With r²SCAN+rVV10, we obtain for Tl3BiTe (P21/m) a N_6s(EF) of Tl in states/(eV·Tl atom) of 0.008, a N_6p(EF) of Tl in states/(eV·Tl atom) of 0.051, a N_6s(EF) of Bi in states/(eV·Bi atom) of 0.015, a N_6p(EF) of Bi in states/(eV·Bi atom) of 0.068, a N_5s(EF) of Te in states/(eV·Te atom) of 0.011 and a N_5p(EF) of Te in states/(eV·Te atom) of 0.023.

Calculations on ZrSe2 (R-3m) (-1.5% biaxial strain in the (0001) plane) with rev-vdW-DF2 yield a strain energy of 4.839 meV/atom and a mean in-plane stress σ∥ (positive = tensile) of -1.859 GPa.

Calculations on negative charge carriers (e⁻) in AgBS2 (I-42d) with HSE06 + SOC yield a thermopower at 300 K for a doping level of 1e+18 cm⁻³ of -364 μV K⁻¹, a thermopower at 300 K for a doping level of 1e+19 cm⁻³ of -177 μV K⁻¹ and a thermopower at 300 K for a doping level of 1e+20 cm⁻³ of -52 μV K⁻¹.

With r²SCAN, we obtain for the (10-10) surface of β-NaCaAlF6 (outermost layer F, subsurface F, F and NaCaAl, from the bulk band edges) a CBM depth below vacuum of 1.6 eV.

With r²SCAN, we obtain for Ba3Nb2TiO9 (P-3m1) a c33 of 315.1 GPa, a c44 of 107.4 GPa, a VRH Poisson's ratio of 0.256, a longitudinal wave speed cL in a polycrystal of 7.011 km s⁻¹, a shear sound speed (polycrystalline) of 4.017 km s⁻¹ and a θD from elastic constants of 558.7 K.

Calculations on C8H12BrN3O3S (P21) with r²SCAN+rVV10 shifted to the HSE06 gap yield a refractive index extrapolated to infinite wavelength of 1.76, a high-frequency dielectric constant of 3.10, a n at 589 nm of 1.80, a long-wavelength refractive-index anisotropy of 0.215, a birefringence at 589 nm of 0.250 and an Abbe number of 26.

Calculations on Na2Pt(SeO3)2 (C2/m) with r²SCAN + SOC yield a magnitude of the valence-band spin splitting of 0.00 meV, a spin-splitting coefficient αVB of 0.00 eV Å, a conduction-band spin splitting of 0.00 meV and a spin-splitting coefficient αCB of 0.00 eV Å.

Calculations on Zn2Ga8Al3 (Cmmm) with r²SCAN yield an avg. Bader charge (Zn) of -0.06 e, an avg. Bader charge (Ga) of -0.25 e and an avg. Bader charge (Al) of 0.72 e.

With HSE, we obtain for the (001) surface of PbZrO3 (Pbam) (ending in 2 O over 2 Zr, from the bulk band edges) a CBM depth below vacuum of 1.8 eV.

Calculations on the (212) surface of TaMnIr2 (P4/mmm) with r²SCAN yield a surface energy σ of 2.5 J/m².

With r²SCAN, we obtain for Ru3GaGe2 (P4/mmm) an unscreened Drude plasma energy of 6.45 eV, an unscreened plasma energy (minimum over polarisation directions) of 5.99 eV, a total solar absorptance of an opaque surface of 42 %, a luminous transmittance T_lum for a 10 nm thin film of 28 % and a mean imaginary dielectric constant ε₂ due to interband transitions at wavelengths of 800 to 2500 nm of 9.0.

With r²SCAN shifted to the HSE06 gap + SOC, we obtain for Tl2MgTe2 (Ibam) a computed optical absorption onset relative to Eg of 0.06 eV, an E_onset (direct absorption, α = 10/μm) of 1.88 eV, a 589 nm absorption coefficient due to k-conserving transitions of 14 per μm and an ideal solar cell efficiency for a 0.5 μm thick absorber with direct absorption only of 29.6 %.

Calculations on Ti6In2N (I4/mmm) with r²SCAN yield a C11 of 219 GPa, a C12 of 65.5 GPa, a C13 of 115 GPa, a C33 of 175 GPa, a C44 of 101 GPa and a C66 of 60.0 GPa.

With r²SCAN, we obtain for NdCuSb2 (P4/nmm) a formation energy per atom of -0.8 eV atom⁻¹.

With r²SCAN, we obtain for MoCrPt6 (P4/mmm) a net magnetization of 0.6 μ_B/atom.

Calculations on BaV10O15 (Cmce) with r²SCAN+U (remark: without LO-TO splitting) yield a highest optical phonon frequency at Γ of 649 cm-1.